formula	symmetry	functional	result
HgAs$_2$S$_4$	C2/m, #12	HSE06 hybrid DFT	volume of the conventional unit cell (Z = 4) 682.6 Å³
W2SiP	P4mm	r2SCAN meta-GGA	conventional cell volume (4 atoms) 55.55 Å³
In$_3$Os	P4$_2$/mnm, #136	DFT (PBEsol)	unit cell volume (16 atoms) 354.8 Å³
CsPbCl2Br	P4/mmm	DFT (PBE)	volume of the unit cell (5 atoms) 198.4 Å³
Zn2Al	Cmmm	PET-OMAD-S (machine-learned potential)	volume of the conventional unit cell (Z = 4) 178.5 Å³
InAlSeS2	Cc	r2SCAN meta-GGA	cell volume 520.8 Å³; number of formula units Z 4; volume per atom 26.04 Å³
BeTl2GeTe4	Fmm2	DFT (PBEsol)	unit-cell volume 2689 Å³; number of formula units Z 12
Zr5Ge2Si	Cmcm	r2SCAN meta-GGA	unit-cell volume 629.4 Å³; number of atoms in the cell 32
TaAgPtPd	I-4m2	r2SCAN+SOC	cell volume (8 atoms) 126.6 Å³; volume per atom 15.83 Å³
Zr$_3$MgN$_4$	I4/mmm, #139	DFT (PBEsol)	unit cell volume (Z = 2) 183.4 Å³
CuAl2-type NiTa$_2$	-	SCAN+rVV10	conventional cell volume 181.0 Å³; number of formula units Z 4; volume per atom 15.08 Å³
H2GaCl5	P1	PBEsol+D3(BJ)	unit-cell volume (8 atoms) 170.3 Å³
Pb$_2$SrTe$_3$	P$\bar{3}$m1, #164	rev-vdW-DF2	volume of the unit cell 219.1 Å³; number of atoms in the cell 6; volume per atom 36.51 Å³
Mg$_2$SeTe	I$\bar{4}$2d, #122	MACE-MPA-0 (machine-learned potential)	unit cell volume 485.6 Å³; number of formula units Z 4
SnMg$_2$O$_3$	P2/m, #10	MACE-MPA-0 (machine-learned potential)	volume of the unit cell 150.4 Å³; number of formula units Z 2
TaAs	P6$_3$mc, #186	PET-MAD-S 1.6 (machine-learned potential)	unit-cell volume (4 atoms) 74.71 Å³
VNi6Al	P4/mmm	r2SCAN+rVV10	cell volume 86.08 Å³; number of atoms in the cell 8; volume per atom 10.76 Å³
NaRbGeF$_6$	P3m1, #156	vdW-DF	unit cell volume (Z = 1) 147.5 Å³; volume per atom 16.38 Å³
Ba2GeO4	Pna21	HSE06 hybrid DFT	volume of the unit cell (56 atoms) 962.6 Å³
CsNaSe	P4/nmm	r2SCAN meta-GGA	unit cell volume (Z = 2) 202.8 Å³; volume per atom 33.79 Å³
GaTi$_3$C	Pm$\bar{3}$m, #221	PET-OMat-S (machine-learned potential)	volume of the conventional unit cell (5 atoms) 72.13 Å³
Ga$_7$As$_4$Sb$_3$	R3m, #160	r2SCAN meta-GGA	unit-cell volume (hexagonal axes) 1065 Å³; number of atoms in the cell 42
TaBa$_2$RbO$_5$	Immm, #71	optB88-vdW	volume of the conventional unit cell (18 atoms) 321.8 Å³
Al$_3$Ga$_2$PdMg$_3$	P$\bar{6}$2m, #189	rev-vdW-DF2	unit cell volume (9 atoms) 161.2 Å³
LaY3Co	C2/m	r2SCAN meta-GGA	unit cell volume (Z = 4) 593.6 Å³
ReO$_2$I$_2$	I4/mmm, #139	vdW-DF-cx	volume of the unit cell 232.5 Å³; number of atoms in the cell 10
RhCo$_3$	P6$_3$/mmc, #194	DFT (PBE)	cell volume (Z = 2) 94.96 Å³; volume per atom 11.87 Å³
Al$_3$Cu$_2$Ni$_2$	C2/m, #12	EAM (force field)	unit cell volume 195.6 Å³; number of formula units Z 2; volume per atom 13.97 Å³
C$_2$H$_6$N$_4$O$_2$	P2$_1$/c, #14	rVV10	cell volume (Z = 2) 232.4 Å³
AgZr$_2$	I4/mmm, #139	PET-MAD-S 1.6 (machine-learned potential)	volume of the unit cell (Z = 2) 128.4 Å³; volume per atom 21.41 Å³
AlGa$_2$N$_3$	P3m1, #156	MACE-MPA-0 (machine-learned potential)	unit cell volume (6 atoms) 67.97 Å³; volume per atom 11.33 Å³
VKTeO$_6$	P3, #143	r2SCAN+rVV10	volume of the conventional unit cell 131.2 Å³; number of atoms in the cell 9